DFT results

At the PBEsol level, SeTeTlY (P-6m2, #187) shows a unit cell volume of 242.1 Å³, a number of formula units Z of 2 and a volume per atom of 30.26 Å³.

According to rev-vdW-DF2, AgAl3Ti4 (Pmmm, #47) has a unit cell volume of 129.2 Å³ and a number of formula units Z of 1.